Simulation summary

At the hybrid DFT (HSE06) level, O(N) in strontium calcium bismuth nitride (SrCa₂BiN) (#123) shows a transition level ε(+1/0) measured from the VBM of 0.83 eV and a transition level ε(+1/0) measured down from the CBM of 0.00 eV.

At the hybrid DFT (HSE06) level, P(Zr) in monoclinic zirconium(IV) oxide (#14) shows a transition level ε(+1/-1) measured from the VBM of 3.28 eV and a transition level ε(+1/-1) measured down from the CBM of 1.98 eV.

At the r²SCAN+rVV10 with HSE06 band edges level, As(Se) in dibismuth triselenide (#12) (4i position, fractional coordinates 0.17, 0, 0.14) shows a transition level ε(+1/-1) measured from the VBM of 0.28 eV and a transition level ε(+1/-1) measured down from the CBM of 0.56 eV.

At the hybrid DFT (HSE06) level, N on As's site in Ti2RhIrAs2 (Pm) (site 1b at 0.12 0.5 0.88) shows a transition level ε(-3/-4) measured from the VBM of 1.31 eV and a transition level ε(-3/-4) measured down from the CBM of 0.42 eV.

According to hybrid DFT (HSE06), the W(Hf)-Oᵢ associate in monoclinic hafnium(IV) oxide (#14) (remark: W_Hf–O_i(-2) is lower with its parts further apart) has a transition level ε(-1/-2) measured from the VBM of 4.42 eV and a transition level ε(-1/-2) measured down from the CBM of 1.27 eV.

At the hybrid DFT (HSE06) level, Te on Zn's site in HgZn3Te4 (Pmn21) (site 2a at 0 0.83 0.5) shows a transition level ε(+2/+1) measured from the VBM of 0.16 eV, a transition level ε(+2/+1) measured down from the CBM of 1.48 eV, a transition level ε(+1/0) measured from the VBM of 0.36 eV, a transition level ε(+1/0) measured down from the CBM of 1.29 eV, a transition level ε(0/-2) measured from the VBM of 1.24 eV and a transition level ε(0/-2) measured down from the CBM of 0.41 eV.

At the hybrid DFT (HSE06) level, Tb on Ca's site in Ca3N2 (R-3c) (remark: further charges may be stable; 4f levels left out) shows a transition level ε(+1/0) measured from the VBM of 1.70 eV and a transition level ε(+1/0) measured down from the CBM of 0.02 eV.

According to DD-RSH-CAM, v(As) in CdSiAsP (#9) has a transition level ε(+3/+2) measured from the VBM of 0.15 eV, a transition level ε(+3/+2) measured down from the CBM of 1.69 eV, a transition level ε(+2/+1) measured from the VBM of 0.17 eV, a transition level ε(+2/+1) measured down from the CBM of 1.66 eV, a transition level ε(+1/0) measured from the VBM of 0.66 eV and a transition level ε(+1/0) measured down from the CBM of 1.18 eV.

According to r²SCAN with HSE06 band edges, Te(As) in magnesium arsenide (MgAs₄) (#92) (site multiplicity 8, Wyckoff letter b, coordinates 0.02, 0.9, 0.13) (remark: further charges may be stable) has a transition level ε(+1/0) measured from the VBM of 1.26 eV and a transition level ε(+1/0) measured down from the CBM of 0.21 eV.

At the hybrid DFT (HSE06) level, As(Te) in In₂TeSe₄ (#87) shows a transition level ε(+1/0) measured from the VBM of 0.67 eV, a transition level ε(+1/0) measured down from the CBM of 1.38 eV, a transition level ε(0/-1) measured from the VBM of 1.55 eV and a transition level ε(0/-1) measured down from the CBM of 0.50 eV.

According to DD-RSH-CAM, F(O) in strontium selenite (#14) (at (0.1, 0.66, 0.6) on a 4e lattice site) (remark: further charges may be stable) has a transition level ε(+1/0) measured from the VBM of 3.24 eV, a transition level ε(+1/0) measured down from the CBM of 4.38 eV, a transition level ε(0/-1) measured from the VBM of 4.20 eV and a transition level ε(0/-1) measured down from the CBM of 3.42 eV.

According to r²SCAN with HSE06 band edges, Hᵢ in SrSiN₂ (#14) has a transition level ε(+1/-1) measured from the VBM of 2.32 eV and a transition level ε(+1/-1) measured down from the CBM of 1.76 eV.